Simulation summary

CuNi3C in Pm-3m | r2SCAN | PDOS(EF) of nickel 3d orbitals per eV per atom of Ni: 0.63 | PDOS(EF) of copper 3d orbitals per eV per atom of Cu: 0.095 | PDOS(EF) of carbon 2p orbitals per eV per atom of C: 0.45
BaSr2Te3 in P-3m1 | r²SCAN+rVV10 shifted to the HSE06 gap | theoretical absorption onset energy minus bandgap: 0.67 eV | lowest photon energy with direct absorption coefficient α_dir ≥ 10 μm⁻¹: 3.14 eV | optical absorption coefficient for vertical transitions at a wavelength of 589 nm: 0.00 per μm | limiting efficiency of a 0.5-micrometre-thick solar cell based on the direct absorption spectrum: 3.3 %
Ga3AlAsBi3 in Pmm2 | MACE-MPA-0 (machine-learned potential) (remark: without LO-TO splitting) | maximum zone-center phonon frequency (no LO-TO splitting): 274 1/cm
Ca2SeS in P4/nmm, electron transport | r²SCAN + SOC | maximum PF/τ at room temperature: 11 ×10¹⁰ W/(m K² s) | maximum PF/τ at 600 K: 29 ×10¹⁰ W/(m K² s) | maximum PF/τ at 900 K: 53 ×10¹⁰ W/(m K² s)
W2VTlO8 in P-3m1 | HSE06 | theoretical min. direct gap: 2.97 eV | theoretical E_gap with SO coupling: 2.97 eV
monoclinic SnCu2S3, at 6 GPa | r2SCAN (remark: without LO-TO splitting) | maximum zone-center phonon frequency (no LO-TO splitting): 387 1/cm
TiO in Pmm2 | r²SCAN+U | largest sphere-integrated spin magnetisation: 0.60 μB
Zn2MgN2 in P-3m1, aluminum-on-zinc substitution (Al_{Zn}) | HSE06 | (1+/0) donor level above the valence band: 1.45 eV | (1+/0) donor level below the conduction band: 0.00 eV
Cs2ThCl6 in P-3m1 | r²SCAN+rVV10 | mean phonon frequency ⟨ω⟩ for Cs atoms: 50 1/cm | mean phonon frequency ⟨ω⟩ for Th atoms: 102 1/cm | mean phonon frequency ⟨ω⟩ for Cl atoms: 142 1/cm
C30H20Cd3N14S12 in P-1 | r²SCAN+rVV10 shifted to the HSE06 gap | static refractive index n(0): 1.92 | high-frequency dielectric constant: 3.68 | real refractive index (589 nm): 1.99 | long-wavelength Δn: 0.252 | double refraction for 589 nm light: 0.278 | Abbe number Vd: 16
BiFe2La5 in Fmmm | r2SCAN | density of states at the Fermi energy: 0.61 per eV per atom
amorphous Si25Se75 | r²SCAN+rVV10 (remark: a learned potential made the glass; this method failed its lab check; its conductivities tend to be low) | κAF(600 K): 0.146 W/m·K
Ag2Co2La7 in Imm2 | r2SCAN | PDOS(EF) of lanthanum 5d orbitals per eV per atom of La: 1.06 | PDOS(EF) of lanthanum 4f orbitals per eV per atom of La: 0.11 | PDOS(EF) of cobalt 3d orbitals per eV per atom of Co: 0.54 | PDOS(EF) of silver 4d orbitals per eV per atom of Ag: 0.040
AlZn2Ca8 in Immm | r2SCAN | reflectance at 450 nm: 54 % | reflectance at 550 nm: 56 % | reflectance at 633 nm: 67 % | reflectance at 650 nm: 68 %
AgCuMgF6 in P-31c | r²SCAN shifted to the HSE06 gap | static refractive index n(0): 2.53 | high-frequency dielectric constant: 6.41 | real refractive index (589 nm): 0.00 | long-wavelength Δn: 0.098 | double refraction for 589 nm light: 0.000 | lowest photon energy with direct absorption coefficient α_dir ≥ 1 μm⁻¹: 1.20 eV
Zn3MnO4 in Pmn21 | r²SCAN+U and HSE06 | high-frequency dielectric constant: 3.80 | ionic contribution to the dielectric constant: 4.79 | RI: 1.95 | birefringence magnitude: 0.015 | normal-incidence reflectivity from ε∞: 0.104 | high-frequency polarizability α∞: 11.3 Å³ per formula unit
Sn2MnTlCl8 in P-1 | r²SCAN+U+rVV10 | μ_Mn: 3.77 μB
NaAu2Sb2 in C2/m | r²SCAN+rVV10 | theoretical bandgap: 0.00 eV
V2SrO6 in Pnma, V 2p, reference: vanadium, in space group 229 | r2SCAN | EB referred to the valence-band maximum (VBM): 514.37 eV | XPS chemical shift: 2.27 eV | initial-state shift: 0.39 eV | final-state screening contribution to the chemical shift: 1.88 eV
ZrS2 in P63mc, fluorine-on-sulfur substitution (F_{S}), Wyckoff position 2a (0, 0, 0.12) | HSE06 | (1+/0) donor level above the valence band: 1.76 eV | (1+/0) donor level below the conduction band: 0.02 eV
GaTi2Si in Pmc21 | r2SCAN | formation energy from the elements: -0.64 eV atom⁻¹
W2Ca3N6 in I4/mmm, (001) plane strained biaxially by -3.6% | PET-MAD-S 1.6 (machine-learned potential) (remark: without LO-TO splitting) | maximum zone-center phonon frequency (no LO-TO splitting): 868 1/cm
InAgAuCo in I-4m2, at 1.5 GPa | PBEsol | (V − V0)/V0: -1.070 %
Mg6SnBi2 in Immm, 119Sn Mössbauer spectrum | r²SCAN+rVV10 | Sn Mössbauer shift δ (w.r.t. CaSnO3 or SnO2): 1.82 mm/s | Sn Mössbauer ΔEQ: -0.89 mm/s | tin electric field gradient (Vzz): 10.3 ×10²¹ V/m² | asymmetry parameter η of the Sn EFG tensor: 0.51